Calculated properties

[DFT (r2SCAN)] BeGeAsP [Cc]: highest polar longitudinal frequency = 600 cm-1